Computed values

olivine-type CaCoGeO4 by r2SCAN+U (remark: the magnetic order is undecided) => total spin moment 3.00 μB per formula unit